formula; space group; case; method; remark; result; expt.
Ti₃Ba₄O₁₀; Fmm2; -; r2SCAN+rVV10; -; magnetic moment per atom 0.0 μ_B/atom; -
RbCs₂Te₃; C2/m; -; HSEsol; -; formation energy from the elements -0.9 eV atom⁻¹; -
TiPaN₃(100); Pnma; -; r2SCAN; -; surface ionization potential 5.1 eV; -
PtCs₂Ge₃; P6₃/mcm; no spin; r2SCAN+rVV10; -; theoretical energy band gap 0.2 eV; -
Y3CoO6; R-3; temperature: 300; Boltzmann equation in PET-MAD, on a structure that the potential relaxed and DFT didn't; -; "average phonon thermal conductivity at 300 K from Boltzmann transport with an ML potential 10.16 W m-1 K-1; lattice thermal conductivity (LTC) along the highest-LTC direction, MLFF-based BTE, 300 K 11.09 W m-1 K-1; lattice thermal conductivity along the least conductive direction at 300 K (BTE, machine-learned potential) 8.30 W m-1 K-1; MLIP-based Boltzmann-transport lattice thermal conductivity anisotropy (highest/lowest direction) at 300 K 1.34; orientation-averaged phonon thermal conductivity at 300 K excluding phonon-isotope scattering (BTE with MLIP force constants) 10.16 W m-1 K-1; average phonon broadening relative to mode frequency at 300 K from the BTE with a machine-learning force field 1.34 %"; -
CdMoTeO₆ (cadmium telluromolybdate); P-42₁m; O vacancy (V_O), site 4e at 0.18 0.68 0.43; HSE06; -; "trap level E_t − E_v (2+/+) 2.76 eV; trap depth E_c − E_t (2+/+) 1.56 eV"; -
RuPb₂O₅; I4mm; -; HSE06; -; theoretical energy band gap 2.1 eV; -
TlNF; P2₁/c; -; r2SCAN+rVV10; -; "E_above_hull 25 meV atom⁻¹; cohesive energy E_c 3.93 eV atom⁻¹; density 6.13 g/cc; E_form (SOC) -1.193 eV atom⁻¹"; -
Ti₃SiC₂ (titanium silicocarbide); P6₃/mmc; (10-12) surface plane; r2SCAN; -; work function Φ 3.5 eV; Ti3SiC2 (P63/mmc): work function 5.07 eV
Sc₃CS₂; C2/m; spin-orbit: if heavy; r2SCAN; -; "r2SCAN electron-phonon resistivity at 300 K in the lowest-resistivity direction, including any SOC correction 18.85 μΩ cm; resistivity along the most resistive direction divided by that along the least resistive (r²SCAN, any spin-orbit correction included) 1.42; phonon-limited resistivity at 77 K from the Ziman formula (r2SCAN, including any spin-orbit correction) 1.56 μΩ cm; temperature coefficient of the phonon-limited resistivity at 300 K 0.434 % per K; electron transport relaxation time τ_tr at 300 K (Drude model, r2SCAN, incl. any SOC correction) 14.5 fs; ħω_p (r2SCAN, incl. any SOC correction) 4.00 eV"; -
UPt; Cmcm; -; r2SCAN; -; "⟨q_Bader⟩(U) 1.54 e; ⟨q_Bader⟩(Pt) -1.54 e"; -
MnSrCsS₄; P2₁/m; -; r2SCAN+rVV10; -; mean atomic volume 27 A^3/atom; -
Zn₄RuY₂(001); P4/nmm; Y-terminated, with 4 Zn beneath and, on the other side, terminated by 2 Y, with Y beneath; r2SCAN; -; "averaged surface energy E_surf 1.33 J m⁻²; directionally averaged mean tensile surface stress f 2.1 N/m"; -
AlBiO₃; R3m; electrons; HSE06 + spin-orbit coupling; -; "Seebeck coefficient (1e+18 cm⁻³ doping, 600 K) -556 μV K⁻¹; Seebeck coefficient (1e+19 cm⁻³ doping, 600 K) -359 μV K⁻¹; Seebeck coefficient (1e+20 cm⁻³ doping, 600 K) -172 μV K⁻¹; Seebeck coefficient (1e+21 cm⁻³ doping, 600 K) -50 μV K⁻¹"; -
MgAgAsO₄; I-4; -; r2SCAN; without LO-TO splitting; maximum zone-center phonon frequency (no LO-TO splitting) 849 cm^-1; -
AuMnO₃; P2₁/m; at 300 K; r2SCAN+U; -; "median free path of the heat carriers 75 nm; thermal-conductivity-weighted median phonon group velocity 2.8 km s⁻¹; median heat-carrier lifetime 26 ps"; -
AlPtSi; P4/nmm; on the lattice of PtGaSi; PBEsol; -; ρλ along the c-axis 15.46 10⁻¹⁶ Ω m²; -
ZrCe₂S₅; Pnma; -; r2SCAN; -; "electric field gradient (EFG) V_zz at zirconium nuclei 5.22 ×10²¹ V/m²; EFG asymmetry (Zr) 0.98; Zr NQCC (absolute value) 22.2 MHz; highest ν_NQR(Zr) 5.89 MHz"; -
Pt2In3; P-3m1; -; PBEsol + spin-orbit coupling; -; "transition temperature T_c calculated with μ* set to 0.10 0.00 K; transition temperature T_c calculated with μ* set to 0.16 0.00 K"; -
CeNa₄O₄; C2/m; -; r2SCAN; -; "E_above_hull 10 meV atom⁻¹; cohesive energy E_c 4.41 eV atom⁻¹; density 3.55 g/cc"; -
Cu₂Mg₂Ba₃As₄; P-3m1; -; r2SCAN; -; "density 5.167 g/cc; mean nearest-neighbour (NN) spacing 2.812 angstrom; lattice parameter a 4.405 angstrom; unit-cell edge length c 16.97 angstrom; Ba-site bond distance averaged over the first neighbor shell 3.402 angstrom"; -
CaNi2Zn3; P6/mmm; -; r2SCAN; -; "ρ_a(300 K) 28 μΩ cm; resistivity ρ_c at T = 300 K 9.8 μΩ cm"; -
AlRhFeTi; F-43m; -; r2SCAN; -; splitting of the top two valence bands 0.00 eV; -
KUF6; R-3; (11-20) surface, 7.7 Å film; HSE06; -; highest spin moment of any atom 0.845 μ_B; -
KNbO3; Pm-3m; -; r2SCAN; -; "electric field gradient (EFG) V_zz at potassium nuclei 0.00 ×10²¹ V/m²; electric field gradient (EFG) V_zz at niobium nuclei 0.00 ×10²¹ V/m²; electric field gradient (EFG) V_zz at oxygen nuclei 1.87 ×10²¹ V/m²; EFG asymmetry (O) 0.00; O NQCC (absolute value) 1.16 MHz; highest ν_NQR(O) 0.348 MHz"; -
Co2Ni3Cu; P-3m1; -; r2SCAN; -; "Cu NQCC (absolute value) 8.40 MHz; highest ν_NQR(Cu) 4.20 MHz"; -
ordered PtSn₀.₅Si₀.₅; Pmmn; -; r2SCAN; -; "ε_1 at 633 nm -8.4; optical dielectric constant (imaginary part, 633 nm) 16"; -
La6MgGa2; Immm; -; r2SCAN; -; mean atomic volume 33 A^3/atom; -
Mo₄Bi₂SrO₁₆; C2/c; -; r2SCAN; -; "electric field gradient (EFG) V_zz at strontium nuclei -7.52 ×10²¹ V/m²; EFG asymmetry (Sr) 0.37; Sr NQCC (absolute value) 55.5 MHz; highest ν_NQR(Sr) 9.14 MHz; electric field gradient (EFG) V_zz at bismuth nuclei -8.77 ×10²¹ V/m²; EFG asymmetry (Bi) 0.49"; -
In₆Co₄Mg; I-42m; -; r2SCAN; -; DOS at the Fermi level 0.24 per eV per atom; -
CuFeSc2O5; P-6m2; -; r2SCANh; -; formation energy from the elements -2.7 eV atom⁻¹; -
Co₂₀Mn₃B₆; Fm-3m; -; r2SCAN; -; "electric field gradient (EFG) V_zz at boron nuclei 0.29 ×10²¹ V/m²; EFG asymmetry (B) 0.00; B NQCC (absolute value) 0.281 MHz; highest ν_NQR(B) 0.140 MHz"; -